Computed values

| Formula | Symmetry | Method | Result |
|---|---|---|---|
| Ti₂AlC | R3̄m | DFT-HSE06 | cell volume (hexagonal axes) 165.3 Å³; number of formula units Z 3 |
| Ti3Sn | Pm-3m | DFT (LDA) | cell volume 67.33 Å³; number of formula units Z 1 |